ordered In₀.₅Ga₀.₅P₀.₂₅As₀.₇₅ (P3m1), +3.6% uniaxial strain along [0001] by DFT (r2SCAN) → strain energy per atom 12.63 meV/atom, uniaxial stress σ (positive in tension) 4.389 GPa
Cr3SeBr7 (P3m1) by r2SCAN+U+rVV10 → energy above the ground-state hull 12 meV/atom, volumetric mass density 4.71 g cm⁻³
silicon(IV) oxide (SiO₂) (P6₃22) by DFT (r2SCAN) → EFG Vzz (Si) -0.072 ×10²¹ V/m², ηQ(Si) 0.00
I4/mmm Pt₂Si(100) deposited on P-3m1 Sm₂O₂S(01-11) by r2SCAN+rVV10 (remark: this method failed a lab check: work of separation) → work of separation 1.13 J m-2
lanthanum platinum germanide (La₃Pt₂Ge₃) (Cmcm) by DFT (r2SCAN) → imaginary part of the interband dielectric function at 3 eV 12, imaginary part of the interband dielectric function at 5 eV 9.5
Ni₅PtCu₄Ga₂ intermetallic (C2/m) by hybrid DFT (HSE06) (remark: doubtful: it relaxed to a cell whose proportions differ from the given one's by over 8%) → average DOS within approximately ±0.4 eV of the Fermi level 0.288 states/eV per atom, alloy formation enthalpy from the Cmmm parent compounds Ni₃Cu₂Ga and Pt₃Cu₂Ga 17.62 meV/atom
SrCaV2O7 (C2) by PET-OMAD-S (machine-learned potential) → average volume per atom 15.3 A^3/atom
Na3Sr3AlSb4 (P63mc) by r2SCAN+rVV10 → energy above the ground-state hull 0.0 meV/atom, cohesive energy 3.12 eV/atom, volumetric mass density 3.95 g cm⁻³, energy of formation including the spin-orbit interaction -0.920 eV/atom
Mo₄Ta₂C₃N₃ (Imm2) by DFT (r2SCAN) → volumetric mass density 10.92 g cm⁻³, formation energy ΔEcp relative to the most competing phases 7 meV/atom, cohesive energy 6.95 eV/atom, DOS at the Fermi level 0.13 per eV per atom
strontium gallium phosphide (Sr₃GaP₃) (Cmce), (001) surface, top layer Sr, then 2 Sr by r2SCAN+rVV10 → surface energy σ 0.59 J m-2
kesterite SnCdAg₂Se₄ by DFT (r2SCAN) → energy difference ΔE with respect to the I-42m ordered configuration -7.127 meV/atom
Mo₂Nb₂CN₃ (P3m1) by DFT-PBEsol → elastic modulus C33 794.5 GPa, elastic modulus C44 257.7 GPa, Poisson's ratio νH in the Hill approximation 0.226, isotropic aggregate VP 8.743 km/s, S-wave velocity of the polycrystalline material 5.204 km/s, Debye temperature from elastic constants 788.1 K